First-principles data

r2SCAN predicts that lanthanum rhodium phosphide (La3Rh7P2) in Cmmm, no. 65 has a CIE L* of 79, a CIELAB a* (+ red, − green) of 1, a b* value of 3 and a C* value in CIELAB color space of 3. r2SCAN predicts that copper aluminum selenide (CuAl2Se4) in I-42m, no. 121 has a CIE L* of 40, a CIELAB a* (+ red, − green) of 1, a b* value of -10 and a C* value in CIELAB color space of 10. r2SCAN gives intermetallic Ag2Ga6Al in P-6m2, no. 187 a CIE L* of 97, a CIELAB a* (+ red, − green) of -1, a b* value of -1 and a C* value in CIELAB color space of 1. r2SCAN+rVV10 predicts that Ba2N in P-3m1 has a CIE L* of 59, a CIELAB a* (+ red, − green) of -1, a b* value of -5 and a C* value in CIELAB color space of 5.